Simulation summary

formula; symmetry; functional; electron m* (∥ c) [m_0]
CaCr2(P2O7)2; P1, No. 1; r2SCAN+U; 1.0